Calculated properties

| formula | symmetry | system | functional | outer atoms move out from slab middle (O) [Å] |
|---|---|---|---|---|
| La8Nb7O22 | Ccc2 | (100) surface, ending in 4 O over 4 La | DFT-r2SCAN | -0.08 |